We ran r²SCAN on the 189Os Mössbauer spectrum of SrAlOsO6 in P312 and found that its Os isomer shift relative to a ¹⁸⁹Ir source is -1.90 mm/s.